{"formula": "delafossite CrPdO2", "xc": "r2SCAN+D4", "unit cell volume (hexagonal axes, Z = 3) [Å³]": 138.4}
{"formula": "tetragonal Al4ZnTi5", "sg": "P4/mmm, tetragonal", "xc": "r²SCAN", "volume of the conventional unit cell [Å³]": 158.8, "number of atoms in the cell": 10}
{"formula": "hexagonal SnCu3", "sg": "P6_3/mmc, hexagonal", "xc": "WC", "volume of the unit cell (8 atoms) [Å³]": 111.3}
{"formula": "Mn2IrIn", "sg": "F-43m", "xc": "PBEsol", "remark": "not the ground state", "unit cell volume [Å³]": 241.4, "number of formula units Z": 4}
{"formula": "tetragonal Rb2FBr", "sg": "P4/mbm, tetragonal", "xc": "SevenNet-0 (machine-learned potential)", "unit cell volume [Å³]": 258.2, "number of formula units Z": 2}
{"formula": "triclinic Mo2P3O12", "sg": "P1, triclinic", "xc": "r2SCAN+U", "volume of the unit cell (34 atoms) [Å³]": 476.3}
{"formula": "GaAl5P3As3", "sg": "P3m1", "xc": "PBEsol", "unit cell volume [Å³]": 258.9, "number of atoms in the cell": 12}
{"formula": "tetragonal ZnPd2Ni", "sg": "P4/mmm, tetragonal", "xc": "r²SCAN", "unit cell volume [Å³]": 53.68, "number of atoms in the cell": 4, "volume per atom [Å³]": 13.42}
{"formula": "monoclinic NiSc2B6", "sg": "P2/m, monoclinic", "xc": "PBE", "cell volume (18 atoms) [Å³]": 166.3}
{"formula": "tetragonal SnHgNa2Se4", "sg": "I-4, tetragonal", "xc": "r²SCAN", "unit cell volume [Å³]": 493.8, "number of formula units Z": 2}
{"formula": "berlinite-type boron phosphate", "xc": "r²SCAN", "unit cell volume [Å³]": 172.1, "number of formula units Z": 3}
{"formula": "tetragonal Ti3CuLa2Sr2O12", "sg": "P4/mmm, tetragonal", "xc": "r²SCAN", "conventional cell volume [Å³]": 252.8, "number of formula units Z": 1}
{"formula": "monoclinic Sn16AsF56B7", "sg": "Cm, monoclinic", "xc": "r2SCAN+rVV10", "cell volume [Å³]": 2461, "number of atoms in the cell": 160}
{"formula": "orthorhombic MnMgKF6", "sg": "Imma, orthorhombic", "xc": "PBE+U", "unit-cell volume (Z = 4) [Å³]": 559.1}
{"formula": "KCu2SbSe4", "sg": "I-42m", "xc": "PBEsol", "unit cell volume (Z = 2) [Å³]": 414.4, "volume per atom [Å³]": 25.90}
{"formula": "trigonal Hf2CsN3", "sg": "P-3m1, trigonal", "xc": "PBEsol", "volume of the conventional unit cell (6 atoms) [Å³]": 89.47}